Computed values

Within r2SCAN+rVV10, melt-quenched amorphous Ta₀.₉₅Al₀.₀₅O₂.₄₅ (remark: a learned potential made the glass; this method failed its lab check; its conductivities tend to be low) is found to have a Allen-Feldman thermal conductivity (600 K) of 0.803 W/(m K).
MgAu₂Bi(110) in P4/mmm (12.1 Å thick layer) was studied in DFT-LDA (remark: doubtful), where its density of states within about 0.2 eV of the Fermi level equals 0.331 states/eV per atom.
Lithium replacing zinc in CdZn₄Se₅ in I4̄m2 (4e site at (0, 0, 0.39), most favorable growth conditions for the defect) was studied in r2SCAN with HSE06 band edges, where its formation energy with Fermi level at valence band top (charge +1) equals 1.30 eV, its formation energy with Fermi level at valence band top (charge 0) equals 1.03 eV and its formation energy with Fermi level at valence band top (charge -1) equals 1.11 eV.
Within r2SCAN + spin-orbit coupling, NdPdAs in P6₃/mmc (remark: The undoped crystal's own electrons and holes change the coefficient by 10 μV/K or more up to 10²⁰ per cm³ at 300 K, up to 10²¹ at 600 K and up to 10²¹ at 900 K, and the second set's often at heavier doping and lower temperature too. Those values, of which some even have their sign reversed, hang on the overlap, and on giving electrons and holes the same relaxation time. r2SCAN can close a real gap. In the DFT code and without spin-orbit coupling, HSE06 gives these bands no gap) is found to have a undoped conductivity over relaxation time (a, 300 K) of 100 ×10¹⁸ per Ω m s, a undoped conductivity over relaxation time (a, 600 K) of 110 ×10¹⁸ per Ω m s, a undoped conductivity over relaxation time (a, 900 K) of 110 ×10¹⁸ per Ω m s, a undoped conductivity over relaxation time (c, 300 K) of 31 ×10¹⁸ per Ω m s, a undoped conductivity over relaxation time (c, 600 K) of 36 ×10¹⁸ per Ω m s and a undoped conductivity over relaxation time (c, 900 K) of 41 ×10¹⁸ per Ω m s.
Within r²SCAN, Sm₂ScSi₂ in P4/mbm is found to have a shear modulus of 61 GPa and a Young's modulus of 146 GPa.
Within r²SCAN, ZrIn₂Al in P4/mmm is found to have a unscreened plasma energy of free electrons of 5.82 eV, a least unscreened plasma energy over polarisations of 5.54 eV, a lowest plasmon of 13.60 eV, a sunlight absorbed by an opaque piece of 38 %, a daylight through a 10 nm film of 22 % and a width of hyperbolic range of 0.00 eV.
Within r²SCAN, Ca₂CrN₂ in C2/m is found to have an electrons per atom (filled shells, Cr 3d) of 4.8, a band centre from the Fermi level (filled shells, Cr 3d) of -2.49 eV, an electrons per atom (filled shells, N 2p) of 4.4 and a band centre from the Fermi level (filled shells, N 2p) of -4.03 eV.
Within r²SCAN, Heusler Ru₂TiSi (evaluated at temperature T = 300 K) is found to have a cubic forces at classical thermal displacements percent of harmonic of 10, a four phonon percent of heat carrying phonons scattering of 5 and a tunnelling percent of conductivity of 1.